Task: estimate the PBEsol result for Mg₄La₂AuAg in #38 (44% unlike-species pairs, Amm2 ordering).
Answer: heat of formation -0.4 eV/atom

Q: What does r²SCAN+rVV10 give for ZrNbMn₂ in #123?
A: The heat of formation is 0.0 eV/atom.

Task: estimate the r2SCAN result for MgPt₅Ag₂ in #123.
Answer: heat of formation -0.3 eV/atom

Task: estimate the r2SCAN result for In₄NP₃ in #160.
Answer: heat of formation -0.2 eV/atom